DFT results

ZrGeF6 (Fm-3m, No. 225) / DFT-r2SCAN / F 2p PDOS per atom integrated over occupied states: 5.6 / F 2p-band center vs. VBM (occupied states): -3.74 eV
AlIr2Sc4 (R-3m, No. 166) / DFT-r2SCAN / Sc 3d PDOS per atom integrated over occupied states: 1.8 / Sc 3d-band center vs. EF (occupied states): -2.11 eV / Ir 5d PDOS per atom integrated over occupied states: 8.1 / Ir 5d-band center vs. EF (occupied states): -2.88 eV / Al 3p PDOS per atom integrated over occupied states: 2.7 / Al 3p-band center vs. EF (occupied states): -2.47 eV
TiHf2C3 (P-3m1, No. 164) / DFT-r2SCAN / Hf 5d PDOS per atom integrated over occupied states: 2.8 / Ti 3d PDOS per atom integrated over occupied states: 2.6 / Ti 3d-band center vs. EF (occupied states): -2.83 eV / C 2p PDOS per atom integrated over occupied states: 3.3 / C 2p-band center vs. EF (occupied states): -2.89 eV
Ni4MgO8 (R-3m, No. 166) / r2SCAN+U / Ni 3d PDOS per atom integrated over occupied states: 8.0 / Ni 3d-band center vs. VBM (occupied states): -3.86 eV / O 2p PDOS per atom integrated over occupied states: 4.9 / O 2p-band center vs. VBM (occupied states): -3.61 eV